First-principles data

With rev-vdW-DF2, we obtain for MgAsTe$_{2}$Br in R$\bar{3}$m, No. 166 a sliding energy barrier of 1.15 meV Å⁻² and a sliding barrier ΔE$_{slide}$ (larger value if there are two inequivalent gaps) of 2.65 meV Å⁻².

With vdW-DF3-opt2, we obtain for Sr$_{4}$Te$_{3}$ in R$\bar{3}$m, No. 166 a sliding energy barrier of 3.22 meV Å⁻² and a sliding barrier ΔE$_{slide}$ (larger value if there are two inequivalent gaps) of 3.22 meV Å⁻².

With r²SCAN+rVV10, we obtain for Ba$_{6}$Zn$_{2}$Ga in Fmmm, No. 69 a sliding energy barrier of 6.14 meV Å⁻² and a sliding barrier ΔE$_{slide}$ (larger value if there are two inequivalent gaps) of 6.14 meV Å⁻².

With r²SCAN+rVV10, we obtain for Tm$_{3}$N$_{2}$ in P$\bar{3}$m1, No. 164 a sliding energy barrier of 11.42 meV Å⁻² and a sliding barrier ΔE$_{slide}$ (larger value if there are two inequivalent gaps) of 11.42 meV Å⁻².

With optB86b-vdW, we obtain for TbGaI in P$\bar{3}$m1, No. 164 a sliding energy barrier of 1.30 meV Å⁻² and a sliding barrier ΔE$_{slide}$ (larger value if there are two inequivalent gaps) of 1.30 meV Å⁻².

With r²SCAN+rVV10, we obtain for InGaS3 in P3c1 a sliding energy barrier of 0.46 meV Å⁻².

Calculations on Sn$_{3}$Te$_{4}$ in R$\bar{3}$m, No. 166 with r²SCAN+rVV10 yield a sliding energy barrier of 1.78 meV Å⁻² and a sliding barrier ΔE$_{slide}$ (larger value if there are two inequivalent gaps) of 1.78 meV Å⁻².